At the DFT-r2SCAN level, Nd₂Ni₈B₂H (Cmm2) shows a conventional cell volume (Z = 2) of 308.1 Å³. According to r²SCAN+D3(BJ), TeSeO₄ (Pmc2₁) has a volume of the unit cell (12 atoms) of 174.4 Å³ and a volume per atom of 14.53 Å³.